DFT results

1. SnSi3C4 [Amm2, No. 38]: GFN1-xTB (tight binding) cell volume V 186.9 Å³, number of formula units Z 2
2. FeAlV2O8 [P-1, No. 2]: r2SCAN+U cell volume V 267.8 Å³, number of atoms in the cell 24
3. PuAu2Si2 [I4/mmm, No. 139]: r2SCAN cell volume V (Z = 2) 187.0 Å³
4. LaNi2AsN [Cmcm]: r2SCAN cell volume V (Z = 4) 291.4 Å³
5. Y2O2Te [I4/mmm, No. 139]: PET-OMat-S (machine-learned potential) cell volume V (Z = 2) 193.7 Å³, volume per atom 19.37 Å³
6. EuTh2As2 [R-3m, No. 166]: r2SCAN cell volume V (hexagonal axes, 15 atoms) 452.7 Å³
7. Cu2FeSn3S8 [R-3m, No. 166]: r2SCAN+rVV10 cell volume V (hexagonal axes) 800.1 Å³, number of atoms in the cell 42
8. PtPd2NiSi4 [Pm, No. 6]: PBE cell volume V (8 atoms) 116.2 Å³
9. BAlPSb [P-4m2]: PET-OMat-S (machine-learned potential) cell volume V 156.5 Å³, number of atoms in the cell 8
10. In6Se3S2 [R-3m, No. 166]: r2SCAN cell volume V (hexagonal axes) 852.9 Å³, number of formula units Z 3
11. ZnInAlTe4 [I-4, No. 82]: HSE06 cell volume V 461.2 Å³, number of atoms in the cell 14
12. SrEuCl2F2 [P4/nmm, No. 129]: r2SCAN cell volume V 235.3 Å³, number of formula units Z 2, volume per atom 19.61 Å³
13. Si2Se [Cmcm, No. 63]: LDA cell volume V (Z = 4) 261.1 Å³
14. Sc12Co6In [Im-3, No. 204]: r2SCAN cell volume V 727.3 Å³, number of atoms in the cell 38
15. HgMgTe2 [R3m, No. 160]: PBEsol cell volume V (hexagonal axes) 407.8 Å³, number of formula units Z 3
16. Pb4SnSe5 [C2/m]: LDA cell volume V (Z = 2) 535.1 Å³
17. KTlAgBr5 [C2/c, No. 15]: r2SCAN+rVV10 cell volume V (32 atoms) 1080 Å³, volume per atom 33.75 Å³
18. Ti4Pd4Cu4Ga2AlIn [I-42m, No. 121]: PET-OMAD-S (machine-learned potential) cell volume V 459.3 Å³, number of atoms in the cell 32
19. MnFe5Co6 [Cmmm, No. 65]: PBEsol (remark: doubtful) cell volume V (Z = 2) 252.8 Å³
20. Ca3MgAg3 [C2/m, No. 12]: r2SCAN cell volume V 738.9 Å³, number of atoms in the cell 28
21. Ge3SiO8 [P2/m, No. 10]: rigid-ion Morse (force field) cell volume V (12 atoms) 109.6 Å³
22. Mo2RuIr5Al4 [I4/mmm]: PBEsol cell volume V (Z = 2) 328.5 Å³
23. Cs2Li2SSe [P4mm, No. 99]: PBEsol cell volume V 159.9 Å³, number of formula units Z 1
24. ThCuIn [F-43m, No. 216]: PBEsol cell volume V (12 atoms) 285.4 Å³